SnNpBa2S6 in P21/c, #14 was studied in r2SCAN+rVV10, where its hole mass (at 11° from the normal to the ab plane) equals 2.1 m_e, its hole mass (along b) equals 3.5 m_e and its hole mass (at 11° from a) equals 3.5 m_e.
P on N's site in SrSi6N8 in Imm2 (site 4c at 0.21 0 0.56) was studied in r2SCAN with HSE06 band edges, where its zero phonon line (electron capture at charge +1) equals 3.31 eV, its mean phonon energy (electron capture at charge +1) equals 75 meV and its emission peak if radiative (electron capture at charge +1) equals 2.58 eV.
Within r2SCAN meta-GGA, Mn3Nb2Hf in P4/mmm, #123 is found to have a density of states within about 0.2 eV of the Fermi level of 0.567 states/eV per atom, a spin polarisation near the Fermi level of -43.88 % and a largest spin moment on one atom of 0.289 μB.
Within r2SCAN meta-GGA, the (011) face of Sn2MgF6 in P21/c, #14 (terminated by F over F and Sn, from the bulk band edges) is found to have a surface ionization energy of 6.46 eV.
Within r2SCAN with HSE06 band edges, As incorporated on the Se sublattice (AsSe) in CuLaSe2 in P21/c, #14 (site 4e at 0.41 0.11 0.72, in the growth that favours it most) (remark: further charges may be stable) is found to have a formation energy with Fermi level in mid gap of 0.75 eV.
Within DFT-LDA, Ba2ZrS4 in I4/mmm is found to have an energy of formation of -2.02 eV/atom.
V6GeSi in Pm-3, #200 was studied in r2SCAN meta-GGA, where its bulk modulus equals 201 GPa.
Ga3CuK2Se6 in C2/c, #15 was studied in r2SCAN meta-GGA, where its energy of formation equals -0.96 eV/atom.
Within r2SCAN meta-GGA, Al2InNAs2 in P3m1, #156 is found to have a lowest optical phonon at the zone centre (negative if imaginary) of 59.07 cm⁻¹.
CdZnFe2Ti8 in I4/mmm, #139 was studied in MS-PBEl, where its volume equals 15.7 Å³/atom.
Within r2SCAN+rVV10, amorphous Si55P23Al22 oxide (remark: a learned potential made the glass) is found to have a harmonic heat capacity (100 K) of 0.266 J/(g K), a harmonic heat capacity (150 K) of 0.415 J/(g K), a harmonic heat capacity (200 K) of 0.542 J/(g K), a harmonic heat capacity (250 K) of 0.649 J/(g K), a harmonic heat capacity (300 K) of 0.739 J/(g K) and a harmonic heat capacity (400 K) of 0.875 J/(g K).
Mg on Al's site in Y4Al2O9 in P21/c (site 4e at 0.09 0.68 0.38) was studied in r2SCAN with HSE06 band edges, where its zero phonon line (electron capture at charge 0) equals 4.58 eV, its relaxation energy (electron capture at charge 0) equals 1.47 eV, its mean phonon energy (electron capture at charge 0) equals 60 meV, its lower bound on the Huang Rhys factor (electron capture at charge 0) equals 24.6, its classical barrier to nonradiative capture (electron capture at charge 0) equals 1.65 eV and its emission peak if radiative (electron capture at charge 0) equals 3.11 eV.